{"formula": "C14H14N12O6Zn", "sg": "P-1, No. 2", "case": "V_H center, 2i site at (0.1, 0.56, 0.29)", "xc": "r²SCAN+rVV10 with HSE06 band edges", "no-phonon line energy for hole trapping by the defect in charge state -1 [eV]": 3.03, "relaxation energy E_rel (hole capture, initial charge -1) [eV]": 0.46, "mean phonon energy Eph for capture of a hole by the -1 charge state [meV]": 152, "classical activation energy for non-radiative capture of a hole by the defect with charge -1 [eV]": 3.63, "peak emission energy Eem for hole capture at charge -1 (if radiative) [eV]": 2.58, "PL FWHM (300 K, hole capture, initial charge -1) [eV]": 0.62}
{"formula": "Ba4Zr3O10", "sg": "I4/mmm, No. 139", "case": "N_O center, 4c site (0, 0.5, 0)", "xc": "r²SCAN with HSE06 band edges", "remark": "further charges may be stable", "ZPL (e⁻ capture at q = 0) [eV]": 2.71}
{"formula": "Ba3Si2B6O16", "sg": "P-1", "case": "F on O's site, site 2i at 0.2 0.32 0.99", "xc": "r²SCAN with HSE06 band edges", "no-phonon line energy for hole trapping by the defect in charge state -1 [eV]": 4.36, "relaxation energy E_rel (hole capture, initial charge -1) [eV]": 2.08, "mean phonon energy Eph for capture of a hole by the -1 charge state [meV]": 100, "lower bound on the electron–phonon coupling strength (Huang–Rhys S) for hole capture at defect charge -1": 20.9, "classical activation energy for non-radiative capture of a hole by the defect with charge -1 [eV]": 0.62, "peak emission energy Eem for hole capture at charge -1 (if radiative) [eV]": 2.28}
{"formula": "ordered Mg0.5Zn0.5Se", "sg": "Pmn21, No. 31", "case": "V_Se center, at (0, 0.38, 0.26), Wyckoff 2a", "xc": "r²SCAN+rVV10 with HSE06 band edges", "remark": "further charges may be stable", "ZPL (e⁻ capture at q = +1) [eV]": 1.73, "lattice relaxation energy for electron capture by the +1 charge state [eV]": 1.36, "⟨ħω⟩ (e⁻ capture, initial q = +1) [meV]": 12, "lower limit of the Huang-Rhys parameter for electron capture at q = +1": 109.5, "classical electron capture barrier for charge state +1 [eV]": 0.03}